Simulation summary

Task: estimate the r2SCAN meta-GGA result for Ni8Pt6Zn (P-1).
Answer: plasma frequency 4.43 eV, rms Fermi velocity 3.33 ×10⁵ m/s, resistivity times mean free path 11.4 ×10⁻¹⁶ Ω m², lowest plasma frequency 4.32 eV, highest plasma frequency 4.60 eV and resistivity times mean free path along best axis 10.5 ×10⁻¹⁶ Ω m²

Task: estimate the r2SCAN meta-GGA result for Co3Ir (Pmm2).
Answer: plasma frequency 5.45 eV, rms Fermi velocity 3.90 ×10⁵ m/s, resistivity times mean free path 7.48 ×10⁻¹⁶ Ω m², lowest plasma frequency 4.92 eV, highest plasma frequency 5.96 eV and resistivity times mean free path along best axis 6.38 ×10⁻¹⁶ Ω m²

Q: What does r2SCAN meta-GGA give for La2ScZnO (P4/mmm)?
A: The plasma frequency is 3.29 eV, the rms Fermi velocity is 3.41 ×10⁵ m/s, the resistivity times mean free path is 16.7 ×10⁻¹⁶ Ω m², the lowest plasma frequency is 3.11 eV, the highest plasma frequency is 3.38 eV and the resistivity times mean free path along best axis is 15.4 ×10⁻¹⁶ Ω m².

Task: estimate the r2SCAN meta-GGA result for La8Co2Rh3 (C2/m).
Answer: plasma frequency 2.40 eV, rms Fermi velocity 3.57 ×10⁵ m/s, resistivity times mean free path 32.3 ×10⁻¹⁶ Ω m², lowest plasma frequency 2.01 eV, highest plasma frequency 2.65 eV and resistivity times mean free path along best axis 26.2 ×10⁻¹⁶ Ω m²

Q: What does r2SCAN meta-GGA give for Hf2Zr4C3S3 (C2/c)?
A: The plasma frequency is 3.15 eV, the rms Fermi velocity is 5.97 ×10⁵ m/s, the resistivity times mean free path is 30.9 ×10⁻¹⁶ Ω m², the lowest plasma frequency is 2.18 eV, the highest plasma frequency is 3.54 eV and the resistivity times mean free path along best axis is 24.7 ×10⁻¹⁶ Ω m².

Q: What does r2SCAN+U give for BaInCr2O8 (P-3)?
A: The plasma frequency is 0.57 eV, the rms Fermi velocity is 0.69 ×10⁵ m/s, the resistivity times mean free path is 113 ×10⁻¹⁶ Ω m², the lowest plasma frequency is 0.53 eV, the highest plasma frequency is 0.64 eV and the resistivity times mean free path along best axis is 91.6 ×10⁻¹⁶ Ω m².

Q: What does r2SCAN meta-GGA give for BaZn3Al4 (P4/mmm)?
A: The plasma frequency is 5.28 eV, the rms Fermi velocity is 8.77 ×10⁵ m/s, the resistivity times mean free path is 16.4 ×10⁻¹⁶ Ω m², the lowest plasma frequency is 3.00 eV, the highest plasma frequency is 6.10 eV and the resistivity times mean free path along best axis is 12.5 ×10⁻¹⁶ Ω m².

Task: estimate the r2SCAN meta-GGA result for La3Ga2 (C2/c).
Answer: plasma frequency 1.98 eV, rms Fermi velocity 2.81 ×10⁵ m/s, resistivity times mean free path 37.9 ×10⁻¹⁶ Ω m², lowest plasma frequency 1.53 eV, highest plasma frequency 2.47 eV and resistivity times mean free path along best axis 26.1 ×10⁻¹⁶ Ω m²

Q: What does r2SCAN meta-GGA give for CsAu5Ga9 (P63/mmc)?
A: The plasma frequency is 3.81 eV, the rms Fermi velocity is 6.03 ×10⁵ m/s, the resistivity times mean free path is 22.4 ×10⁻¹⁶ Ω m², the lowest plasma frequency is 3.67 eV, the highest plasma frequency is 4.07 eV and the resistivity times mean free path along best axis is 20.2 ×10⁻¹⁶ Ω m².

Q: What does r2SCAN meta-GGA give for Hf6RhAs2 (P-62m)?
A: The plasma frequency is 3.66 eV, the rms Fermi velocity is 4.35 ×10⁵ m/s, the resistivity times mean free path is 16.3 ×10⁻¹⁶ Ω m², the lowest plasma frequency is 2.19 eV, the highest plasma frequency is 5.53 eV and the resistivity times mean free path along best axis is 7.38 ×10⁻¹⁶ Ω m².

Q: What does r2SCAN meta-GGA give for AgIn6Ga3 (P21/c)?
A: The plasma frequency is 5.29 eV, the rms Fermi velocity is 8.07 ×10⁵ m/s, the resistivity times mean free path is 15.0 ×10⁻¹⁶ Ω m², the lowest plasma frequency is 5.08 eV, the highest plasma frequency is 5.48 eV and the resistivity times mean free path along best axis is 14.4 ×10⁻¹⁶ Ω m².

Q: What does r2SCAN meta-GGA give for Hf2RhIr (Cmcm)?
A: The plasma frequency is 3.61 eV, the rms Fermi velocity is 5.34 ×10⁵ m/s, the resistivity times mean free path is 21.2 ×10⁻¹⁶ Ω m², the lowest plasma frequency is 1.81 eV, the highest plasma frequency is 5.13 eV and the resistivity times mean free path along best axis is 11.1 ×10⁻¹⁶ Ω m².

Task: estimate the r2SCAN meta-GGA result for La2PtCuAu (P21/m).
Answer: plasma frequency 2.94 eV, rms Fermi velocity 3.56 ×10⁵ m/s, resistivity times mean free path 22.4 ×10⁻¹⁶ Ω m², lowest plasma frequency 2.35 eV, highest plasma frequency 3.32 eV and resistivity times mean free path along best axis 18.2 ×10⁻¹⁶ Ω m²

Task: estimate the r2SCAN meta-GGA result for VCo6Al5 (Cmmm).
Answer: plasma frequency 3.62 eV, rms Fermi velocity 4.08 ×10⁵ m/s, resistivity times mean free path 16.6 ×10⁻¹⁶ Ω m², lowest plasma frequency 1.51 eV, highest plasma frequency 4.44 eV and resistivity times mean free path along best axis 11.8 ×10⁻¹⁶ Ω m²

Q: What does r2SCAN meta-GGA give for Cu4Au3Ga2 (C2/m)?
A: The plasma frequency is 6.69 eV, the rms Fermi velocity is 9.68 ×10⁵ m/s, the resistivity times mean free path is 11.1 ×10⁻¹⁶ Ω m², the lowest plasma frequency is 6.17 eV, the highest plasma frequency is 7.25 eV and the resistivity times mean free path along best axis is 9.93 ×10⁻¹⁶ Ω m².

Q: What does r2SCAN meta-GGA give for Zr2Mo4Zn3C3 (C2/c)?
A: The plasma frequency is 2.29 eV, the rms Fermi velocity is 2.41 ×10⁵ m/s, the resistivity times mean free path is 24.0 ×10⁻¹⁶ Ω m², the lowest plasma frequency is 2.05 eV, the highest plasma frequency is 2.49 eV and the resistivity times mean free path along best axis is 20.8 ×10⁻¹⁶ Ω m².